At the GGA-PBEsol level, MgGa3O (space group Pm-3m) shows a frequency of the lowest Γ-point optical mode (negative values denote imaginary frequencies) of -199.6 cm^-1.
According to r²SCAN, an electron trapped by its own lattice distortion in Mg<sub>3</sub>WO<sub>6</sub> (space group R-3) has a stabilisation energy of the self-trapped state of 0.83 eV, an energy level below the conduction band minimum of 1.91 eV and a lattice distortion energy of 1.08 eV.
According to HSE06+BSE, CaLa<sub>2</sub>SnO<sub>6</sub> (space group R3) (lattice parameters set to PbLa<sub>2</sub>SnO<sub>6</sub> values) (remark: doubtful) has a binding energy of the lowest Q = 0 exciton of 0.522 eV, a lowest dipole-allowed exciton energy of 4.554 eV and a n at 589 nm including e–h interaction of 2.073.
At the r²SCAN level, YWN<sub>3</sub> (space group Ama2) shows a shortest W–N distance of 1.79 Å and a shortest Y–N distance of 2.30 Å.
According to r²SCAN+U, at the ground state's structure, Sr<sub>3</sub>Lu<sub>2</sub>Si<sub>3</sub>O<sub>12</sub> (space group Ia-3d) (site: Sr) has a Ce(III) 5d level depth below E<sub>C</sub> (est.) of 0.92 eV.
At the r²SCAN+U+rVV10 level, FeOCl (space group Pmmn) (at 600 K) shows a median velocity of phonons carrying heat along the best-conducting direction of 3.0 km/s and a median relaxation time of heat-carrying phonons along the highest-κ direction of 6.0 ps.
According to r²SCAN, Ti<sub>6</sub>MoRu<sub>5</sub> (space group Immm) has an average partial charge on titanium by Bader partitioning of 1.37 e, an average partial charge on molybdenum by Bader partitioning of -0.83 e and an average partial charge on ruthenium by Bader partitioning of -1.48 e.
According to GGA-PBEsol, a slab model of the (100) surface of LaRhPdSbAs (thickness: approx. 9 Å, indexing: ordered cell, substitution: Cu for outermost Rh) has a mean nearest-neighbour (NN) spacing of 2.657 Å, a thickness d from the bottommost to the topmost atom of 7.197 Å and a shortest interatomic distance between a substituted site and the remainder of the film of 2.454 Å.
According to HSE06, Zn<sub>2</sub>ScSbO<sub>6</sub> (space group R3) has a calculated direct gap E<sub>g</sub>^dir of 4.53 eV, a calculated electronic band gap E<sub>g</sub> with SOC included of 4.52 eV and a calculated minimum direct band gap with spin-orbit coupling of 4.53 eV.
At the r²SCAN with HSE06 band edges level, interstitial H in Ca4Si2O7F2 (space group P21/c) (in the growth that favours it most) shows an E<sub>form</sub> (E<sub>F</sub> at midgap) of 1.19 eV.
According to r²SCAN, Cu<sub>5</sub>ZnGa<sub>2</sub> (space group P4/mmm) has a plasma frequency of 8.62 eV, a √⟨v_F²⟩ of 12.6 ×10⁵ m/s, a figure of merit ρ<sub>0λ</sub> of 8.43 ×10⁻¹⁶ Ω m², a minimum plasma frequency of 8.36 eV, a maximum plasma energy ħω_p of 8.74 eV and a ρλ product along the best axis of 8.18 ×10⁻¹⁶ Ω m².
According to r²SCAN with HSE06 band edges, a Cr<sub>Nb</sub> center in BaNbSbO<sub>6</sub> (space group P-31c) has an E<sub>ZPL</sub> (hole capture, initial charge -1) of 2.48 eV, a reorganization energy for hole capture by the q = -1 defect of 0.88 eV, an average phonon energy for hole capture in charge state -1 of 65 meV, a lower bound on the HR factor for hole capture at charge -1 of 13.6, a classical hole capture barrier (q = -1) of 0.73 eV and a PL peak position for radiative hole capture by the -1 charge state of 1.60 eV.
At the r²SCAN level, Ca<sub>3</sub>Pt<sub>2</sub>Ge<sub>4</sub> (space group C2/m) shows a Re(ε) at 633 nm of -2.6 and an ε<sub>2</sub> at 633 nm of 16.
At the r²SCAN level, BaV2P2 (space group I4/mmm) shows an average spin moment per V atom including induced moments of 1.1 μ_B.
According to r²SCAN+rVV10 shifted to the HSE06 gap, BaMg<sub>2</sub>MnSe<sub>4</sub> (space group Cmcm) has a calculated absorption onset relative to the band gap of 0.51 eV, a direct optical absorption onset E<sub>onset</sub> at 10 μm⁻¹ of 3.52 eV, a linear absorption coefficient (direct transitions, 589 nm) of 0.00 per μm and an ideal solar cell efficiency for a 0.5 μm thick absorber with direct absorption only of 3.9 %.
At the r²SCAN+U+rVV10 level, CoO<sub>2</sub> (space group C2/m) shows a ΔH<sub>f</sub> of -0.83 eV atom⁻¹.